Compound & Symmetry & Theory & Result \\
\hline
Zr3HfN2 & Amm2 & DFT-PBEsol & cell volume (12 atoms) 186.8 Å³; volume per atom 15.57 Å³ \\
orthorhombic Sn3Si2Ge & No. 44 & DFT (r2SCAN) & unit cell volume (Z = 2) 330.5 Å³ \\